Within r2SCAN+D3(BJ), Na3BS3 (C2/c, No. 15) is found to have a conventional cell volume of 552.7 Å³ and a number of formula units Z of 4.

Cs4Al2O4(O2) (P2/m) was studied in r²SCAN, where its unit cell volume (24 atoms) equals 510.5 Å³.